With r2SCAN+rVV10 with HSE06 band edges, we obtain for niobium monoboride (001) [Cmcm] on top of hafnium silicate (101) [I41/amd] (remark: this method failed a lab check: a barrier's change between two metals on one substrate) an electron barrier of 3.20 eV and a hole barrier of 4.09 eV.
With r²SCAN, we obtain for B_Si at the C54-TiSi2(311)/Si(111) interface (1.3×10¹⁴ cm⁻²) (remark: another sort of site lies lower; a nearly equal site gives another shift; a lone dopant may differ; an idealized interface; this method failed its lab check) an electron barrier of 0.41 eV and a hole barrier of 0.37 eV.
With r2SCAN with hybrid band edges, we obtain for the interface between a-Sc0.7Sn0.3O1.65 and 4H-SiC (remark: a learned potential made the glass; this method failed a lab check: barrier for electrons) an electron barrier of -0.253 eV.
Calculations on zinc oxide (000-1) covered by cobalt with r2SCAN with HSE06 band edges (remark: this method failed its lab check) yield an electron barrier of -0.19 eV and a hole barrier of 2.69 eV.
With r2SCAN+rVV10 with HSE06 band edges, we obtain for the Td-MoTe2–1L-MoS2 interface (remark: this method failed a lab check: a barrier's change between two contacts, against spectra) an electron barrier of 0.618 eV and a hole barrier of 1.46 eV.
With r2SCAN+rVV10 with HSE06 band edges, we obtain for P4/mmm FePt(001) on Fd-3m ZnGa2O4(100) (remark: this method failed a lab check: a barrier's change between two metals on one substrate) an electron barrier of 0.959 eV and a hole barrier of 3.46 eV.
Calculations on the tungsten(100)–1L-WS2 interface with r2SCAN+rVV10 with HSE06 band edges (remark: this method failed a lab check: a barrier's change between two contacts, against spectra) yield an electron barrier of 0.759 eV and a hole barrier of 1.307 eV.
With r2SCAN+rVV10 with HSE06 band edges, we obtain for ruthenium aluminide (100) [Pm-3m] on top of strontium hafnate (010) [Pnma] (remark: this method failed a lab check: a barrier's change between two metals on one substrate) an electron barrier of 2.84 eV and a hole barrier of 2.90 eV.
With r2SCAN with HSE06 band edges, we obtain for indium phosphide (110) covered by dimolybdenum boride (remark: this method failed its lab check) an electron barrier of 0.31 eV and a hole barrier of 1.03 eV.
With r2SCAN with HSE06 band edges, we obtain for aluminum nitride (0001) covered by copper disulfide (remark: this method failed its lab check) an electron barrier of 2.85 eV and a hole barrier of 2.76 eV.
With r2SCAN+rVV10 with HSE06 band edges, we obtain for Fm-3m Rh(110) on P63mc MgTe(11-20) (remark: this method failed a lab check: a barrier's change between two metals on one substrate) an electron barrier of 1.33 eV and a hole barrier of 1.79 eV.
With r2SCAN with hybrid band edges, we obtain for the interface between a-Sc0.6Ga0.4O1.5 and 4H-SiC (remark: a learned potential made the glass; this method failed a lab check: barrier for electrons) an electron barrier of 0.122 eV.
Calculations on 3C-SiC(001) covered by cobalt distannide with r2SCAN with HSE06 band edges (remark: this method failed its lab check) yield an electron barrier of 0.63 eV and a hole barrier of 1.59 eV.
Calculations on H-terminated diamond(001) covered by Hf3Si2 with r2SCAN with HSE06 band edges (remark: this method failed its lab check) yield an electron barrier of 4.87 eV and a hole barrier of 0.43 eV.
With r2SCAN+rVV10 with HSE06 band edges, we obtain for titanium(III) oxide (0001) [R-3c] on top of CuBS2(103) [I-42d] (remark: this method failed a lab check: a barrier's change between two metals on one substrate) an electron barrier of 1.42 eV and a hole barrier of 1.32 eV.
With r2SCAN with HSE06 band edges, we obtain for SiGe(110) covered by strontium monogermanide an electron barrier of 0.533 eV and a hole barrier of 0.502 eV.
With r2SCAN+rVV10 with HSE06 band edges, we obtain for the La-terminated lanthanum oxyorthosilicate (010)–rhodium(001) interface an electron barrier of 2.91 eV.
With r²SCAN, we obtain for platinum substitution for nickel at the type B interface between NiSi2(111) and Si(111) (1.95×10¹⁴ cm⁻²) (remark: an idealized interface; this method failed its lab check) an electron barrier of 0.66 eV and a hole barrier of 0.12 eV.
Calculations on gallium phosphide (001) covered by rhodium silicide with r2SCAN with HSE06 band edges (remark: this method failed a lab check: a barrier's change between two contacts on one III–V crystal; this method failed a lab check: a barrier's change between two nitrides or other such compounds on Si or Ge) yield an electron barrier of 1.32 eV and a hole barrier of 0.92 eV.
With r2SCAN with HSE06 band edges, we obtain for ZrAl3 on AlSb(001) (remark: this method failed its lab check) an electron barrier of 0.93 eV and a hole barrier of 0.64 eV.
Calculations on the yttrium(10-10)–1L-WS2 interface with r2SCAN+rVV10 with HSE06 band edges (remark: this method failed a lab check: a barrier's change between two contacts, against spectra) yield an electron barrier of 0.632 eV and a hole barrier of 1.434 eV.
Calculations on aluminum(110) [Fm-3m] on top of Ba2ZnAs2(010) [Ibam] with r2SCAN+rVV10 with HSE06 band edges (remark: this method failed a lab check: a barrier's change between two metals on one substrate) yield an electron barrier of 0.188 eV and a hole barrier of 0.929 eV.
Calculations on gold(100) [Fm-3m] on top of aluminum tantalate (010) [Pbcn] with r2SCAN+rVV10 with HSE06 band edges (remark: this method failed a lab check: a barrier's change between two metals on one substrate) yield an electron barrier of 2.09 eV and a hole barrier of 2.89 eV.
With r2SCAN+rVV10 with HSE06 band edges, we obtain for NbRu(110) [P4/mmm] on top of titanium dioxide (101) [I41/amd] (remark: this method failed a lab check: a barrier's change between two metals on one substrate) an electron barrier of 0.207 eV and a hole barrier of 3.39 eV.